DFT results

Tl4MnSc3Se8 (space group R-3m)
functional: r2SCAN+rVV10
energy above the hull (EAH): 17 meV per atom
crystal binding energy relative to isolated atoms: 4.19 eV/atom
DOS at EF: 0.20 per eV per atom
γ_bare: 7.5 mJ/(mol K²)
calculated density: 6.78 g/cm3
SOC-corrected formation energy: -1.210 eV/atom

CoCu4In (space group F-43m), +0.8% biaxial strain in the (001) plane
functional: PBEsol+DMFT
remark: doubtful: the result may have an error that comes from the set-up or the analysis
Sommerfeld coefficient γ: 46.422 mJ/(mol K²)

MgRhF6 (space group R-3)
functional: r²SCAN
vibrational contribution to the entropy at 50 K: 11.2 J/(mol K)
vibrational contribution to the entropy at 100 K: 44.0 J/(mol K)
vibrational contribution to the entropy at 200 K: 115.2 J/(mol K)
vibrational contribution to the entropy at 298 K: 174.4 J/(mol K)
vibrational contribution to the entropy at 600 K: 298.4 J/(mol K)
vibrational contribution to the entropy at 1000 K: 396.8 J/(mol K)

NbVB4 (space group P6/mmm)
functional: r²SCAN
energy above the hull (EAH): 15 meV per atom
crystal binding energy relative to isolated atoms: 6.73 eV/atom
DOS at EF: 0.37 per eV per atom
γ_bare: 5.22 mJ/(mol K²)
calculated density: 6.09 g/cm3

ScHfW4 (space group F-43m)
functional: r²SCAN
energy above the hull (EAH): 46 meV per atom
crystal binding energy relative to isolated atoms: 7.08 eV/atom
DOS at EF: 0.62 per eV per atom
γ_bare: 8.70 mJ/(mol K²)
calculated density: 14.55 g/cm3
SOC-corrected formation energy: -0.027 eV/atom

TiPd2Cd (space group P4/mmm)
functional: PBEsol+DMFT
Sommerfeld coefficient γ: 12.040 mJ/(mol K²)

scandium monosilicide (ScSi) (space group Pnma)
functional: PET-OMAD-S (machine-learned potential)
minimum optical phonon frequency ω_min at the Γ point (imaginary modes negative): 152.0 cm-1
mean coefficient of linear thermal expansion at T = 300 K: 11.65 ppm/K
average Grüneisen parameter at 300 K: 1.735
isobaric heat capacity at 300 K: 44.30 J/(mol K)
absolute entropy at 298.15 K: 44.78 J/(mol K)
lab value: ScSi (Cmcm): linear thermal expansion coefficient 9.4 10⁻⁶/K (293 to 853 K)

SnCuGe (space group F-43m)
functional: PBEsol
minimum optical phonon frequency ω_min at the Γ point (imaginary modes negative): 120.1 cm-1
mean coefficient of linear thermal expansion at T = 300 K: 16.70 ppm/K
average Grüneisen parameter at 300 K: 1.976
isobaric heat capacity at 300 K: 75.69 J/(mol K)
absolute entropy at 298.15 K: 128.16 J/(mol K)